A (100) slab of InGa2Al2P5 (indium gallium aluminum phosphide) (I-4m2, No. 119) (3.9 Å film) was studied in GGA-PBEsol, where its mean nearest-neighbor separation equals 2.312 Å, its vertical distance between the film's topmost and bottommost nuclei equals 3.150 Å and its shortest interatomic distance d_min equals 2.286 Å.

the SnSe2/WSe2 vdW heterojunction was studied in r2SCAN+rVV10 with HSE06 band edges (remark: this method failed a lab check: barrier for holes), where its valence band lineup (WSe2 measured from SnSe2) equals 1.225 eV.

ZnInP (zinc indium phosphide) (R-3m, No. 166) was studied in r²SCAN, where its R(450 nm) equals 52 %, its R(550 nm) equals 56 %, its R(633 nm) equals 56 % and its R(650 nm) equals 56 %.

TaNb2Pd (Cmmm) was studied in r²SCAN, where its average net Bader charge per Ta atom equals 0.00 e, its average net Bader charge per Nb atom equals 0.41 e and its average net Bader charge per Pd atom equals -0.81 e.

Cu2FeGeSe4 (I-42m) was studied in r²SCAN, where its √⟨u²⟩ per Cartesian component for Cu at 298 K equals 0.128 Å, its √⟨u²⟩ per Cartesian component for Fe at 298 K equals 0.108 Å, its √⟨u²⟩ per Cartesian component for Ge at 298 K equals 0.096 Å and its √⟨u²⟩ per Cartesian component for Se at 298 K equals 0.101 Å.

Within r2SCAN+U, Ni3Fe(PO4)4 (Pm, No. 6) is found to have a ρλ product along the least favorable axis of 508 ×10⁻¹⁶ Ω m² and a transport spin polarization of 100 %.

Within r2SCAN+rVV10, SrAgScTe2Se (Cmcm, No. 63) is found to have a modulus of elasticity in shear of 26.6 GPa, an elastic modulus of 67.6 GPa, a negative ratio of transverse to axial strain of 0.27, a volumetric mass density of 5.90 g/cm³, an inverse volume compressibility of 49.1 GPa and a universal anisotropic index of 0.09.

Within r²SCAN, intermetallic ScTaPt2 (Amm2, No. 38) is found to have a calculated electronic band gap of 0.00 eV.

Within r²SCAN, Sr5Zn2Sn (I4/mcm) is found to have a calculated E_gap with SO coupling of 0.00 eV.

Within r²SCAN, Y2Rh2Ge (yttrium rhodium germanide) (C2/c, No. 15) is found to have an Y 4d electron count per atom (filled states) of 1.9, an Y 4d-band center vs. EF (occupied states) of -2.50 eV, a Rh 4d electron count per atom (filled states) of 8.4, a Rh 4d-band center vs. EF (occupied states) of -2.64 eV, a Ge 4s electron count per atom (filled states) of 1.4 and a Ge 4s-band center vs. EF (occupied states) of -9.30 eV.

Within GGA-PBEsol, intermetallic V2WFe (Fm-3m, No. 225) (remark: without LO-TO splitting) is found to have a top zone-centre optical mode of 274 cm-1.

ThVB2 (thorium vanadium boride) (Pnma, No. 62) was studied in r²SCAN, where its modulus of elasticity in shear equals 84 GPa and its elastic modulus equals 207 GPa.

Within r²SCAN, intermetallic BaSr3Ga (C2/m, No. 12) is found to have a mean Ba Bader volume of 42.6 Å^3, a mean Sr Bader volume of 41.5 Å^3 and a mean Ga Bader volume of 63.6 Å^3.

Within r2SCAN+rVV10, intermetallic PtBi5 (Cm, No. 8) is found to have a ρλ product along the least favorable axis of 38.2 ×10⁻¹⁶ Ω m².

Within r2SCAN+rVV10, Ba2InSbS5 (Cmc21, No. 36) is found to have a shortest In–S distance of 2.43 Å, a shortest Sb–S distance of 2.46 Å and a shortest Ba–S distance of 3.13 Å.

CuGaSnSe4 (copper gallium tin selenide) (I-4, No. 82) (at 600 K) was studied in r2SCAN+rVV10, where its frequency at which the normalised accumulated lattice thermal conductivity for 100 nm crystallites reaches 50% equals 40 cm-1 and its frequency at which the normalised accumulated lattice thermal conductivity for 100 nm crystallites reaches 90% equals 68 cm-1.